ordered W₀.₅Mo₀.₅Si in Imm2, #44 / SevenNet-l3i5 (machine-learned potential) / lowest zone-center optical phonon frequency (negative if imaginary): 40.24 cm^-1
Na₂PbHgCl₆ in R3, #146, uniaxially strained by +1.5% along [1-100], zero transverse strain / DFT-r2SCAN / lowest zone-center optical phonon frequency (negative if imaginary): 51.78 cm^-1 / average high-frequency dielectric constant: 3.495 / n_avg (long-wavelength limit, mean over directions): 1.870
antiferrodistortive strontium titanium oxide, sheared by +2.4% between the [110] and [001] axes / DFT-PBEsol / lowest zone-center optical phonon frequency (negative if imaginary): -80.66 cm^-1
ordered Ga₀.₂₅Al₀.₇₅P₀.₇₅Sb₀.₂₅ in Cm, #8, under uniaxial strain of -3% in the [010] direction / DFT-PBEsol (remark: doubtful: differences from other cells or methods may come from unequal k-meshes, smearings or other settings) / lowest zone-center optical phonon frequency (negative if imaginary): 52.09 cm^-1
Ta2Ir5Mn in Amm2 / PET-OMat-S (machine-learned potential) / lowest zone-center optical phonon frequency (negative if imaginary): 91.02 cm^-1
CaTlSbBr₂Cl₄ in C2, #5, under uniaxial strain of -3% in the [001] direction / DFT-r2SCAN / lowest zone-center optical phonon frequency (negative if imaginary): 16.46 cm^-1 / average high-frequency dielectric constant: 3.580 / n_avg (long-wavelength limit, mean over directions): 1.892
CuAl in Pm-3m, #221, +1.6% (001) biaxial strain / PET-OMat-S (machine-learned potential) / lowest zone-center optical phonon frequency (negative if imaginary): 242.8 cm^-1
W₄GaC₂As in P-6m2, #187 / PET-OMAD-S (machine-learned potential) / lowest zone-center optical phonon frequency (negative if imaginary): 52.39 cm^-1
BaMgAu₂Si₂ in P-3m1, #164 / MACE-MPA-0 (machine-learned potential) / lowest zone-center optical phonon frequency (negative if imaginary): 52.76 cm^-1
Sc₃In₂GaN₆ in P3m1, #156 / DFT-r2SCAN / lowest zone-center optical phonon frequency (negative if imaginary): 58.04 cm^-1 / average κL at room temperature: 32.84 W/(m·K) / lattice thermal conductivity perpendicular to the c axis at room temperature: 41.06 W/(m·K) / average κL at room temperature (isotopically pure): 33.06 W/(m·K)
stannite copper zinc tin selenide / PET-OMAD-S (machine-learned potential) / lowest zone-center optical phonon frequency (negative if imaginary): 59.41 cm^-1
YRuIrGa₂ in I-4m2, #119 / DFT-HSE06 / lowest zone-center optical phonon frequency (negative if imaginary): 63.66 cm^-1
SrBaNBr in R-3m / PET-MAD-S 1.6+D3(BJ) (machine-learned potential) / lowest zone-center optical phonon frequency (negative if imaginary): 39.95 cm^-1
SrAu₂Al in R-3m, #166 / optB88-vdW / lowest zone-center optical phonon frequency (negative if imaginary): 78.50 cm^-1
As3PTe6 in Pm / PET-OMat-S+D3(BJ) (machine-learned potential) / lowest zone-center optical phonon frequency (negative if imaginary): 45.57 cm^-1
Sc₃GaO in Pm-3m, #221, using the Sc₃AlO cell parameters / DFT-PBEsol / lowest zone-center optical phonon frequency (negative if imaginary): 140.9 cm^-1
TiTaMn₄ in P-3m1, #164 / SevenNet-0 (machine-learned potential) / lowest zone-center optical phonon frequency (negative if imaginary): 62.49 cm^-1
B₅N₄P in I-4, #82, under uniaxial strain of +2.4% in the [001] direction / DFT-PBEsol / lowest zone-center optical phonon frequency (negative if imaginary): 492.8 cm^-1 / average κL at room temperature: 182.3 W/(m·K) / lattice thermal conductivity perpendicular to the c axis at room temperature: 181.2 W/(m·K) / lattice thermal conductivity in the c direction at room temperature: 184.6 W/(m·K) / average κL at room temperature (isotopically pure): 209.6 W/(m·K)
SrCa₂Al₂As₄ in C2/m, #12 / DFT-r2SCAN / lowest zone-center optical phonon frequency (negative if imaginary): 84.58 cm^-1
AgCuAl₃ in I4mm, #107 / DFT-HSE06 / lowest zone-center optical phonon frequency (negative if imaginary): 39.37 cm^-1
Na₂AcLuS₄ in P2/m, #10 / MACE-MPA-0+D3(BJ) (machine-learned potential) / lowest zone-center optical phonon frequency (negative if imaginary): 54.64 cm^-1
Cu₂SiS₃ in Cmc2₁, #36, -1% (001) biaxial strain / SevenNet-l3i5 (machine-learned potential) / lowest zone-center optical phonon frequency (negative if imaginary): 68.70 cm^-1
LiHfNO in P-6m2 / PET-MAD-S 1.6 (machine-learned potential) / lowest zone-center optical phonon frequency (negative if imaginary): 264.6 cm^-1 / average κL at room temperature: 36.97 W/(m·K) / lattice thermal conductivity perpendicular to the c axis at room temperature: 29.64 W/(m·K) / lattice thermal conductivity in the c direction at room temperature: 51.62 W/(m·K) / average κL at room temperature (isotopically pure): 37.33 W/(m·K)
nickel monoaluminide in Pmmn, #59 / DFT-r2SCAN / lowest zone-center optical phonon frequency (negative if imaginary): 139.4 cm^-1 / λe-ph: 0.226 / mean free path le of conduction electrons at room temperature: 13.14 nm
GaAl5As6 in P-4m2 / DFT-r2SCAN / lowest zone-center optical phonon frequency (negative if imaginary): 56.47 cm^-1 / average κL at room temperature: 49.59 W/(m·K) / lattice thermal conductivity perpendicular to the c axis at room temperature: 56.19 W/(m·K) / lattice thermal conductivity in the c direction at room temperature: 36.40 W/(m·K) / average κL at room temperature (isotopically pure): 49.99 W/(m·K)
platinum digermanide in Pnnm, #58, biaxially strained by +2% in the (001) plane, cell otherwise fixed / PET-OMAD-S (machine-learned potential) / lowest zone-center optical phonon frequency (negative if imaginary): 68.96 cm^-1
Li₂CdSiSe₄ in I-4, #82, under uniaxial strain of -1.6% in the [100] direction / DFT-PBEsol / lowest zone-center optical phonon frequency (negative if imaginary): 51.77 cm^-1
CuPt-ordered In₀.₅Al₀.₅P, -1% (0001) biaxial strain / DFT-r2SCAN / lowest zone-center optical phonon frequency (negative if imaginary): 81.75 cm^-1 / average κL at room temperature: 43.52 W/(m·K) / lattice thermal conductivity perpendicular to the c axis at room temperature: 48.97 W/(m·K) / lattice thermal conductivity in the c direction at room temperature: 32.62 W/(m·K) / average κL at room temperature (isotopically pure): 43.73 W/(m·K)
YRh₂GeP in I4mm, #107 / MACE-MPA-0 (machine-learned potential) / lowest zone-center optical phonon frequency (negative if imaginary): 104.0 cm^-1
Co₂Cu₂Al in I4/mmm, #139 / DFT-r2SCAN (remark: doubtful: it relaxed to a cell whose proportions differ from the given one's by over 8%) / lowest zone-center optical phonon frequency (negative if imaginary): 152.2 cm^-1
Mg₃SSeTe in Imm2, #44 / DFT-r2SCAN / lowest zone-center optical phonon frequency (negative if imaginary): 62.01 cm^-1
RuNiAl2 in Cmmm / MACE-MPA-0 (machine-learned potential) / lowest zone-center optical phonon frequency (negative if imaginary): 151.7 cm^-1